Calculated properties

Within optB88-vdW, RuInF₆ in R3̄m (remark: not the ground state) is found to have a total magnetic moment of 3.01 μB per formula unit.